First-principles data

Fe4N(110) (Pm-3m) deposited on Ga2AsP(100) (P-4m2) [zincblende (110)] / r2SCAN+rVV10 / shortest distance across: 2.31 Å / interface dipole: -0.81 eV
CaSnF6(11-20) (R-3) deposited on 6H SiC(10-10), fit 3 / r2SCAN+rVV10 / shortest distance across: 1.62 Å
ZrTe2(0001) (P-3m1) deposited on BaCu2O2(100) (I4_1/amd) / r2SCAN+rVV10 / shortest distance across: 2.52 Å / interface dipole: 1.36 eV
Pa-3 PdAs2(100) on I-42m Ag2ZnSnS4(001) / r2SCAN+rVV10 / shortest distance across: 2.52 Å / interface dipole: -0.105 eV